Computed values

Cu₁₆InGa₁₅Te₁₆S₁₆ in P1 by HSEsol -> volume 22.3 Å³/atom
C₂₈H₃₀N₄O₄ in P1̄ by r2SCAN+rVV10 -> energy separation between the two highest valence bands 0.25 eV
Ba₃AlSb₃ in Cmce by HSE06+SOC -> relaxation-time-normalized electrical conductivity of the undoped crystal at 600 K 0.0016 ×10¹⁸ per Ω m s, relaxation-time-normalized electrical conductivity of the undoped crystal at 900 K 0.040 ×10¹⁸ per Ω m s
Ti₅Si₃ in P6₃/mcm, vacancy-mediated titanium self-diffusion, path: the easiest by r2SCAN on a learned potential's paths -> migration barrier Em 1.56 eV
Ba₄Ti₁₁O₂₆ in P1 by r2SCAN meta-GGA -> powder SHG coefficient 1.91 pm/V, d_max for E(2ω) ∥ E(ω) 3.32 pm/V, Miller's delta 0.032 pm/V
SrLaAgSTe₂(010) slab in Cmcm, 21.6 Å thick film by r2SCAN meta-GGA -> surface electron affinity (EA) 2.49 eV
ScPt2Zn4 in P42/mnm by r2SCAN meta-GGA -> ΔEf -0.62 eV per atom
Ta₂C (0001) [P3̄m1] deposited on CsICl₂ (011̄2) [R3̄m] by r2SCAN+rVV10 (remark: this method failed a lab check: work of separation) -> ideal work of separation 2.55 J m-2
MgCdSe₂ in Cm by r2SCAN+rVV10 -> convex hull distance ΔE_hull 13 meV atom⁻¹, cohesive energy 3.22 eV per atom, mass density 4.50 g cm⁻³
amorphous Ta₂O₅-Al₂O₃-HfO₂ (31 mol% Ta₂O₅ and 24 mol% Al₂O₃, balance HfO₂) by r2SCAN+rVV10 (remark: a learned potential made the glass) -> optical relative permittivity ε_opt 3.90, static dielectric constant (electronic + ionic) 14.7
Y₂Pt₃AgGa₄ in P4̄m2 by r2SCAN meta-GGA -> real permittivity ε′ at 633 nm -8.9, imaginary part of the dielectric function at 633 nm 12
WSeTe in P1 by rev-vdW-DF2 -> volume 24.0 Å³/atom
CrFePd₂Pt₄ in P4/mmm by MACE-MPA-0 (machine-learned potential) -> ΘD (elastic) 332.4 K
Na₂LiRhCl₆ in R3 by vdW-DF -> lowest zone-center optical phonon frequency (negative if imaginary) 66.78 1/cm
RbC(010) slab in Pnma, 7.0 Å thick film by DFT (PBEsol) -> average distance from each atom to its closest neighbor 2.103 Å, extent of the slab's atomic coordinates along the surface normal 5.764 Å, shortest interatomic contact 1.265 Å
ZrTi2C3 in Immm by r2SCAN meta-GGA -> volume 11.2 Å³/atom